Computed values

Crystal, Functional, Remark, κ_AF at 300 K [W m⁻¹ K⁻¹], Thermal diffusivity at 300 K [mm²/s]
amorphous Si-Al-O (cation ratio Si:Al = 83:17), r2SCAN+rVV10, a learned potential made the glass; this method failed its lab check; its conductivities tend to be low, 0.910, 0.533
amorphous bismuth lead zirconium oxide (Bi0.5Pb0.36Zr0.14O1.39), r2SCAN+rVV10, a learned potential made the glass; the cells have voids; this method failed its lab check; its conductivities tend to be low, 0.405, 0.222